Calculated properties

With PBEsol, we obtain for trigonal CoCs2F6Li (space group #164) a unit-cell volume of 165.4 Å³ and a number of atoms in the cell of 10.

Calculations on orthorhombic B6Cr2Th (space group #71) with r2SCAN yield a unit-cell volume of 169.7 Å³ and a number of formula units Z of 2.

Calculations on wurtzite HgSe (space group P63mc) with Stillinger-Weber (force field) yield a unit-cell volume of 112.6 Å³ and a number of formula units Z of 2.

Calculations on delta′-NTi2 with PBEsol yield a unit-cell volume (12 atoms) of 147.9 Å³.

Calculations on tetragonal AlAu4La2Si3 (space group #115) with r2SCAN yield a unit-cell volume (10 atoms) of 198.2 Å³.

With BEEF-vdW, we obtain for tetragonal Ag3AuLa4 (space group #123) a unit-cell volume (Z = 1) of 228.0 Å³.

With SevenNet-l3i5 (machine-learned potential), we obtain for trigonal CdMgO3Zn (space group #164) a unit-cell volume (Z = 2) of 133.2 Å³.

With r2SCAN+D3(BJ)-ATM, we obtain for RbScSbH (space group P3m1) a unit-cell volume of 122.6 Å³ and a number of atoms in the cell of 4.

Calculations on rhombohedral La3PdRh (space group #146) with r2SCAN yield a unit-cell volume (hexagonal axes, Z = 9) of 1229 Å³.

Calculations on hexagonal B4N4Rb (space group #187) with r2SCAN yield a unit-cell volume of 179.4 Å³ and a number of formula units Z of 1.

With PET-OMat-S (machine-learned potential), we obtain for hexagonal AgAuBa2Sb2 (space group #187) a unit-cell volume of 193.8 Å³, a number of formula units Z of 1 and a volume per atom of 32.30 Å³.

With PBEsol, we obtain for Li2CdIn (space group Fm-3m) a unit-cell volume (16 atoms) of 285.5 Å³ and a volume per atom of 17.84 Å³.

Calculations on tetragonal Au2Mg2Y (space group #139) with LDA yield a unit-cell volume (10 atoms) of 202.3 Å³.

Calculations on tetragonal B2FeRh5Zn2 (space group #127) with r2SCAN yield a unit-cell volume (20 atoms) of 245.8 Å³ and a volume per atom of 12.29 Å³.

With PBEsol, we obtain for tetragonal CaLa2Mg (space group #123) a unit-cell volume (Z = 1) of 134.3 Å³ and a volume per atom of 33.58 Å³.

With SevenNet-l3i5 (machine-learned potential), we obtain for hexagonal AlMg2Zn (space group #194) a unit-cell volume of 153.7 Å³ and a number of formula units Z of 2.

Calculations on rhombohedral Cd2O5Sc2 (space group #160) with PBEsol yield a unit-cell volume (hexagonal axes, 27 atoms) of 371.4 Å³.

With PBE, we obtain for orthorhombic GeSi3Sn2 (space group #44) a unit-cell volume (Z = 2) of 307.5 Å³ and a volume per atom of 25.63 Å³.

Calculations on monoclinic Bi2I2SeTe (space group #6) with r2SCAN+rVV10 yield a unit-cell volume (Z = 1) of 223.9 Å³.

Calculations on ScAl3Te6 (space group R3) with SevenNet-l3i5 (machine-learned potential) yield a unit-cell volume (hexagonal axes, Z = 3) of 841.0 Å³ and a volume per atom of 28.03 Å³.

Calculations on chalcopyrite As2CdSi with LDA yield a unit-cell volume (16 atoms) of 371.5 Å³.

Calculations on orthorhombic Ca2CdPSb (space group #36) with r2SCAN+rVV10 yield a unit-cell volume (Z = 4) of 518.8 Å³.

Calculations on tetragonal Bi2LiSr (space group #129) with r2SCAN yield a unit-cell volume of 242.6 Å³ and a number of formula units Z of 2.

Calculations on CuAlTe2 (space group R-3m) with PBE yield a unit-cell volume (hexagonal axes, Z = 3) of 272.4 Å³.